Calculated properties

[HSE] alpha-magnesium sesquicarbide, Re at the Mg position (Re_Mg), 12.5% Re (remark: doubtful: the moment doesn't fit the electron count, so bands are partly filled on this k-mesh): calculated highest occupied to lowest unoccupied eigenvalue gap = 0.000 eV, net spin magnetisation per cell = 0.501 μB, maximum atom-resolved spin moment = 0.259 μB
[HSE06+D3(BJ)] SnGeS2Se2 in P3m1, Sb at the Se position (Sb_Se) (next to 3 Ge), 1 in 8: calculated highest occupied to lowest unoccupied eigenvalue gap = 0.000 eV
[DFT-LDA] MgScZrIr in F-43m, Ti substituting for Sc, 12.5% Ti: calculated highest occupied to lowest unoccupied eigenvalue gap = 0.000 eV